r2SCAN predicts that HfFe₂Si₂ [I4/mmm] has a nearest neighbours (Si–Si) of 2.28 Å, a nearest neighbours (Fe–Si) of 2.36 Å and a nearest neighbours (Hf–Si) of 2.82 Å.

r²SCAN+U predicts that CoGa2O4 [Imma] has a nearest neighbours (Ga–O) of 1.86 Å and a nearest neighbours (Co–O) of 2.06 Å.

r²SCAN+rVV10 predicts that Hg₂PBrCl [C2/m] has a nearest neighbours (P–P) of 2.19 Å, a nearest neighbours (Hg–P) of 2.42 Å, a nearest neighbours (Hg–Cl) of 2.45 Å and a nearest neighbours (Hg–Br) of 2.94 Å.

r2SCAN gives Pd3AuSn [C2/c] a nearest neighbours (Pd–Sn) of 2.75 Å and a nearest neighbours (Pd–Au) of 2.77 Å.

r2SCAN gives La3Ru2Ga7 [Cmmm] a nearest neighbours (Ru–Ga) of 2.35 Å and a nearest neighbours (La–Ga) of 3.16 Å.

r²SCAN+rVV10 gives Zr₆CI₁₂ [R3̄] a nearest neighbours (Zr–C) of 2.26 Å and a nearest neighbours (Zr–I) of 2.88 Å.

r2SCAN predicts that MoMnCo₆ [Pmm2] has a nearest neighbours (Co–Co) of 2.40 Å, a nearest neighbours (Mn–Co) of 2.47 Å and a nearest neighbours (Mo–Co) of 2.51 Å.

r2SCAN gives NaBeVSe₃ [Cmcm] a nearest neighbours (Be–Se) of 2.23 Å, a nearest neighbours (V–Se) of 2.57 Å and a nearest neighbours (Na–Se) of 3.01 Å.